At the AM05 level, rhombohedral lutetium indium gallium nitride (Lu<sub>2</sub>In<sub>2</sub>GaN<sub>5</sub>) (R-3m, #166) shows a unit-cell volume (hexagonal axes, 30 atoms) of 364.9 Å³ and a volume per atom of 12.16 Å³. According to PBE+D3, orthorhombic GeSe<sub>2</sub> (Ibam, #72) has a unit-cell volume (12 atoms) of 356.8 Å³. According to DFT (PBEsol), tetragonal KAg<sub>2</sub>PS<sub>4</sub> (I-42m, #121) has a unit-cell volume of 350.2 Å³ and a number of atoms in the cell of 16. At the r2SCAN meta-GGA level, hafnium zirconium oxide (HfZrO<sub>4</sub>) (C2/m, #12) shows a unit-cell volume of 340.4 Å³, a number of atoms in the cell of 24 and a volume per atom of 14.18 Å³. According to DFT (PBEsol), B1 CdTe has a unit-cell volume (8 atoms) of 216.3 Å³. According to r2SCAN meta-GGA, orthorhombic intermetallic La<sub>2</sub>NiGa<sub>3</sub> (Fmmm, #69) has a unit-cell volume of 1099 Å³ and a number of atoms in the cell of 48. At the r2SCAN meta-GGA level, orthorhombic hafnium zirconium carbide (HfZr<sub>3</sub>C<sub>2</sub>) (Cmmm, #65) shows a unit-cell volume of 412.3 Å³, a number of formula units Z of 4 and a volume per atom of 17.18 Å³. At the r²SCAN+rVV10 level, tetragonal zinc beryllium telluride (ZnBe<sub>2</sub>Te<sub>3</sub>) (I-4m2, #119) shows a unit-cell volume of 3785 Å³ and a number of atoms in the cell of 156.